Calculated properties

1. La₂NiC₂ (space group I4/mmm, No. 139): PBEsol+DMFT Sommerfeld coefficient γ 14.355 mJ/(mol K²)
2. CrVSe₅ (space group P2₁/m, No. 11): r2SCAN+rVV10 energy above the convex hull 30 meV per atom, cohesive energy (E_coh) 3.81 eV per atom, density of states at the Fermi level 0.28 per eV per atom, bare electronic specific heat coefficient γ 4.62 mJ/(mol K²), ρ 5.69 g/cm3